Computed values

crystal & symmetry & functional & result \\
\hline
Cu2HgSnTe4 & I-42m & LDA & unit-cell volume 465.0 Å³; number of atoms in the cell 16 \\
PtTiTe3S & P3m1 & rVV10 & cell volume 155.5 Å³; number of formula units Z 1 \\
Ca4AgIn3 & P4/mmm & r2SCAN & cell volume V (8 atoms) 219.8 Å³; volume per atom 27.48 Å³ \\
hcp Zn & - & revTPSS & volume of the unit cell 27.62 Å³; number of atoms in the cell 2 \\
ZrInSb2 & Amm2 & PBEsol & unit cell volume 193.4 Å³; number of atoms in the cell 8 \\
Ba4Mg & I4/mmm & r2SCAN & unit-cell volume (10 atoms) 578.0 Å³ \\
fcc Ag & - & CHGNet 0.3.0 (machine-learned potential) & unit-cell volume 71.94 Å³; number of atoms in the cell 4; volume per atom 17.99 Å³ \\
BaWN3 & P1 & PBEsol & volume of the conventional unit cell 152.0 Å³; number of formula units Z 2 \\